Simulation summary

compound  space group  functional  result
Sc3ZrN4  Cmmm  DFT-r2SCAN  unit cell volume (16 atoms) 184.5 Å³; volume per atom 11.53 Å³
Li2TaNbO4  Pmma  DFT-r2SCAN  unit cell volume 152.2 Å³; number of formula units Z 2
Cd2Pb2STe3  P3m1  PET-MAD-S 1.6 (machine-learned potential)  unit cell volume 304.3 Å³; number of formula units Z 1
CdHg4S5  I-4m2  Stillinger-Weber (force field)  unit cell volume 501.5 Å³; number of atoms in the cell 20; volume per atom 25.07 Å³
MgMn3Te4  I-42m  r2SCAN+rVV10  unit cell volume 477.1 Å³; number of formula units Z 2
In2Ga3N4Sb  No. 160  DFT (LDA)  unit cell volume (hexagonal axes) 473.1 Å³; number of atoms in the cell 30; volume per atom 15.77 Å³
HfZr3O8  No. 139  DFT-PBE  unit cell volume 267.1 Å³; number of atoms in the cell 24; volume per atom 11.13 Å³
Sc6Ni2RuIr3  No. 12  MACE-MPA-0 (machine-learned potential)  unit cell volume 395.0 Å³; number of atoms in the cell 24
Lu2AuCu  No. 26  DFT-r2SCAN  unit cell volume 169.4 Å³; number of atoms in the cell 8
Hf4GaAlN2  No. 187  DFT-r2SCAN  unit cell volume (8 atoms) 124.0 Å³; volume per atom 15.50 Å³
Fe2CoPt5  No. 123  DFT-PBEsol  unit cell volume (Z = 1) 110.3 Å³
Zr3Zn2O  No. 213  DFT-r2SCAN  unit cell volume 387.8 Å³; number of formula units Z 4